Calculated properties

Compound, Symmetry, Case, Functional, Remark, net magnetization [μB/atom]
Mn4SnS8 (manganese tin sulfide), R-3m, -, DFT (r2SCAN), -, 1.08
rhombohedral bismuth(III) selenide, R-3m, -, rev-vdW-DF2, -, 0.00
PrFe4P12, Im-3, -, revPBE+D3, 4f moments left out, 0.00
Sr2Ni5Cu12, R-3m, -, DFT (r2SCAN), -, 0.05
MgCo2AsP, Fmm2, Fmm2 order, HISS, -, 0.53
intermetallic NiPb2, P4_2/mnm, -, DFT (PBEsol), -, 0.00
Na3Ca3Mg3Sb2PTe3, P31m, -, DFT (r2SCAN), -, 0.00
intermetallic MnPt8, Immm, -, DFT (r2SCAN), -, 0.00
Y3VO6 (yttrium vanadium oxide), Ia-3, -, r2SCAN+U, the magnetic order is undecided, 0.20
CaInIrO6 (calcium indium iridium oxide), P-31c, -, DFT (r2SCAN), -, 0.22
UGe3S6, P2_1/m, -, r2SCAN+rVV10, -, 0.20
Rb2Cu2PaSe4 (rubidium copper protactinium selenide), C2/m, -, r2SCAN+rVV10, -, 0.00
SrFe2Sb2 (strontium iron antimonide), P-3m1, at the lattice parameters of SrMn2Sb2, hybrid DFT (HSE06), doubtful: it relaxed to a cell whose proportions differ from the given one's by over 8%, 1.55
intermetallic TiMn4Al3, P4/mmm, -, DFT (r2SCAN), -, 1.39
SrSiO3, P212121, -, r2SCAN+rVV10, -, 0.00
CaMnNb2N4 (calcium manganese niobium nitride), Cmcm, -, DFT (r2SCAN), -, 0.00